Computed values

With derived from HSE06, and from the study of self-trapping (r²SCAN, with the carrier's self-interaction removed), with any spin-orbit correction, we obtain for Sc2O3 [R-3c, no. 167] a calculated separation of the self-trapped hole level from the CBM (any SOC correction included in the gap) of 4.44 eV.
With r²SCAN, we obtain for Al8Mg3 [C2/m, no. 12] a shortest Al–Al distance of 2.87 Å and a shortest Mg–Al bond length of 2.88 Å.
With r²SCAN with HSE06 band edges, we obtain for Pr replacing Ag in GaMgAgF6 [P-31c, no. 163] (at the allowed chemical potentials that minimize its formation energy) (remark: further charges may be stable) an energy of formation for net charge +2 with the electron chemical potential at the VBM of -1.09 eV.
Calculations on Zn2Au2Ba3As4 [P-3m1, no. 164] (uniaxial strain ε = -1.5% along [1-100]) with r²SCAN yield a lowest optical phonon frequency at Γ (imaginary shown as negative) of 34.39 1/cm.